DFT results

## Ag3BiSe4 (I-42m)
r2SCAN results
unit cell volume (16 atoms): 452.4 Å³
volume per atom: 28.27 Å³

## AuIrHfSc (P4mm)
r2SCAN results
volume of the unit cell (4 atoms): 72.92 Å³
volume per atom: 18.23 Å³

## Sb₄STe₅ (Cm)
HSE06+D3 results
conventional cell volume: 624.7 Å³
number of atoms in the cell: 20

## Ag₄NaI₅ (I4/mmm)
PET-OMat-S (machine-learned potential) results
unit cell volume: 600.2 Å³
number of formula units Z: 2
volume per atom: 30.01 Å³

## MoPt3 (P63/mmc)
HISS results
cell volume: 119.2 Å³
number of atoms in the cell: 8

## Ti₄CN (I4̄m2)
PBE results
unit cell volume (Z = 2): 157.1 Å³

## Ga₃PtSc₂ (P3m1)
r2SCAN results
cell volume: 107.6 Å³
number of atoms in the cell: 6
volume per atom: 17.94 Å³

## Ga3AlN4 (P3m1)
PBEsol results
cell volume V: 89.12 Å³
number of atoms in the cell: 8

## cubic perovskite PbCsCl₃
SevenNet-0 (machine-learned potential) results
unit-cell volume (Z = 1): 189.2 Å³

## Ni₄Ti₂P₃ (P6̄2m)
r2SCAN+rVV10 results
unit cell volume: 430.9 Å³
number of formula units Z: 4

## Hf3Zr2CN4 (R3m)
PBEsol results
unit cell volume (hexagonal axes, Z = 3): 351.3 Å³

## Al₂GaPAs₂ (I4̄m2)
GFN1-xTB (tight binding) results
cell volume V: 266.1 Å³
number of atoms in the cell: 12

## Ga₃PdSr₂ (P6₃/mmc)
PBEsol results
cell volume (Z = 2): 254.5 Å³

## CoAs (P6₃/mmc)
PET-OMat-S (machine-learned potential) results
unit-cell volume: 55.56 Å³
number of atoms in the cell: 4

## Cu2InAlSe4 (I-4)
r2SCAN results
volume of the unit cell: 368.8 Å³
number of formula units Z: 2

## MnMgTe₂ (I4̄2d)
r2SCAN results
cell volume (Z = 4): 522.1 Å³

## Ti₅C₂N₃ (R3̄m)
MACE-MPA-0 (machine-learned potential) results
unit cell volume (hexagonal axes): 293.4 Å³
number of formula units Z: 3
volume per atom: 9.780 Å³

## Sc₂CO (R3̄m)
r2SCAN results
unit cell volume (hexagonal axes, 12 atoms): 143.6 Å³

## Sm2VO4(PO4) (C2/m)
r2SCAN results
unit cell volume: 640.8 Å³
number of formula units Z: 4

## MoSnCu₆S₈ (F4̄3m)
PET-OMat-S+D3(BJ) (machine-learned potential) results
conventional cell volume: 1215 Å³
number of formula units Z: 4

## calcite-type CdCO₃
r2SCAN results
conventional cell volume (hexagonal axes, 30 atoms): 345.3 Å³

## Ta2Ti2Ru (I4/mmm)
BLYP results
conventional cell volume (10 atoms): 173.4 Å³

## ScGeSbTe₄ (R3m)
rVV10 results
cell volume (hexagonal axes, 21 atoms): 659.8 Å³

## GaZr₂Mg (P4/mmm)
r2SCAN results
unit cell volume: 79.82 Å³
number of formula units Z: 1

## zinc-blende MgSe
r2SCANh results
unit cell volume (Z = 4): 209.9 Å³

## Pd₅ScSb (P4/mmm)
PBEsol results
volume of the unit cell (Z = 1): 117.3 Å³

## CdCuAgSiSe₄ (I4̄)
r2SCAN results
conventional cell volume: 382.6 Å³
number of formula units Z: 2
volume per atom: 23.91 Å³

## Hf8Sb3As (Amm2)
r2SCAN results
unit-cell volume: 507.1 Å³
number of atoms in the cell: 24

## V₃O₆H (Cm)
r2SCAN results
cell volume (Z = 2): 192.0 Å³

## NbZnLaBaO₆ (P1)
PBEsol results
conventional cell volume: 130.4 Å³
number of formula units Z: 1

## Ba7Ta6O21 (R-3m)
r2SCAN+rVV10 results
volume of the conventional unit cell (hexagonal axes, 204 atoms): 2860 Å³
volume per atom: 14.02 Å³

## fluorite-type Sn₂Pt
rev-vdW-DF2 results
unit-cell volume: 287.2 Å³
number of formula units Z: 4
volume per atom: 23.93 Å³